Calculated properties

Formula; Space group; Method; Result
orthorhombic RbSr2US5; Immm, no. 71; r2SCAN+rVV10; "energy above hull (E_hull) 55 meV atom⁻¹; E_coh 4.86 eV per atom; density 4.11 g cm⁻³; formation energy E_f calculated with spin–orbit coupling (SOC) -1.971 eV per atom"
tetragonal Ba5In2Sn; I4/mcm, no. 140; r²SCAN; formation enthalpy -0.57 eV per atom